Simulation summary

Crystal & Symmetry & Method & Distance to the next valence band [eV] \\
\hline
Cs2SrCaF6 & P4/mmm & r2SCAN & 0.00 \\
C13H12Br2N2Zn & P-1 & r2SCAN+rVV10 & 0.34 \\
CsP4H7 & P1 & r2SCAN & 1.29 \\
ReSbO6 & P21/m & r2SCAN & 0.02 \\